At the r2SCAN level, ThSiSe [I4/mmm, #139] shows a net magnetic moment of 0.00 μB/formula unit.
According to r²SCAN+D4, CdCl2 [I41/amd] has a net magnetic moment of 0.00 μB/formula unit.
At the r²SCAN+U level, AgMnFeO<sub>4</sub> [P2/m, #10] (remark: the magnetic order is undecided) shows a net magnetic moment of 2.00 μB/formula unit.
According to PBEsol, ErScP<sub>2</sub>O<sub>8</sub> [I-4m2, #119] (remark: another spin order may be lower) has a net magnetic moment of 3.0 μB/formula unit.
According to r²SCANh, K<sub>4</sub>CdO<sub>2</sub>F<sub>2</sub> [I4/mmm, #139] has a net magnetic moment of 0.00 μB/formula unit.
At the PBEsol level, Al<sub>2</sub>MnAg [P4/mmm, #123] (remark: other calculations of this phase find no net moment) shows a net magnetic moment of 1.98 μB/formula unit.
According to r2SCAN, CsBi<sub>2</sub>F<sub>7</sub> [Pmmn, #59] has a net magnetic moment of 0.00 μB/formula unit.
According to r2SCAN, Cr<sub>3</sub>GeC<sub>6</sub>Te<sub>2</sub> [P-6m2, #187] (remark: the magnetic order is undecided) has a net magnetic moment of 4.37 μB/formula unit.
At the r²SCAN+rVV10 level, ZnPdF6 [R-3] shows a net magnetic moment of 0.00 μB/formula unit.
According to HSE06, Ir<sub>2</sub>NbVO<sub>8</sub> [Pmmm, #47] has a net magnetic moment of 0.33 μB/formula unit.
According to r2SCAN, YBeAlSi2 [P3m1] has a net magnetic moment of 0.00 μB/formula unit.
According to r2SCAN, Sr<sub>4</sub>Hg<sub>3</sub>O<sub>7</sub> [R-3m, #166] has a net magnetic moment of 0.00 μB/formula unit.
According to PBEsol, YErV2O8 [I-4] (remark: another spin order may be lower) has a net magnetic moment of 3.0 μB/formula unit.
At the r2SCAN level, Th<sub>2</sub>Ir<sub>2</sub>Pt<sub>4</sub>Ga [R-3m, #166] shows a net magnetic moment of 0.00 μB/formula unit.
According to r2SCAN, Na<sub>6</sub>ZnO<sub>4</sub> [P6<sub>3</sub>mc, #186] has a net magnetic moment of 0.00 μB/formula unit.
At the r2SCAN level, Sm3Co2Ge4 [C2/m] (remark: 4f moments left out) shows a net magnetic moment of 0.00 μB/formula unit.
According to r²SCAN+rVV10, LiIrSn<sub>4</sub> [I4/mcm, #140] has a net magnetic moment of 0.00 μB/formula unit.
According to r2SCAN, rock-salt TiS has a net magnetic moment of 0.00 μB/formula unit.
At the r2SCAN level, BaLaF<sub>6</sub> [P-1, #2] shows a net magnetic moment of 1.00 μB/formula unit.
At the r²SCAN+rVV10 level, CrSn3P4 [P4/mmm] shows a net magnetic moment of 0.00 μB/formula unit.
According to r²SCAN+rVV10, LaRhAuZn [Pmma] has a net magnetic moment of 0.00 μB/formula unit.
According to LDA, NbCo2Ni2Ag [Imm2] (remark: another spin order may be lower) has a net magnetic moment of 0.52 μB/formula unit.
At the r2SCAN level, LiNbF6 [R-3] shows a net magnetic moment of 0.00 μB/formula unit.
At the r²SCAN+U+rVV10 level, Pb5Zr5O14 [P1] shows a net magnetic moment of 0.00 μB/formula unit.
According to r2SCAN, Li<sub>3</sub>In<sub>2</sub>Se<sub>4</sub>F [Cm, #8] has a net magnetic moment of 0.00 μB/formula unit.
According to r²SCAN+rVV10, MgFeSn2O6 [R3] (remark: another spin order may be lower) has a net magnetic moment of 4.06 μB/formula unit.
At the r2SCAN level, tetragonal double perovskite Sr<sub>2</sub>GaSbO<sub>6</sub> shows a net magnetic moment of 0.00 μB/formula unit.
According to r²SCANh, KHI<sub>2</sub> [I4/mcm, #140] has a net magnetic moment of 0.00 μB/formula unit.
According to r2SCAN, Mg<sub>6</sub>Zn<sub>5</sub>In<sub>2</sub>Sb<sub>2</sub>O<sub>18</sub>F<sub>2</sub> [I-4, #82] has a net magnetic moment of 0.00 μB/formula unit.
According to r2SCAN, WCo2 [I4/mmm] (remark: doubtful; other calculations of this phase find no net moment) has a net magnetic moment of 2.22 μB/formula unit.
At the r2SCAN level, ThFeCH [Pmmm, #47] shows a net magnetic moment of 0.00 μB/formula unit.
At the HSE06 level, MoCo<sub>3</sub> [Pm-3m, #221] (remark: doubtful; another spin order may be lower) shows a net magnetic moment of 1.30 μB/formula unit.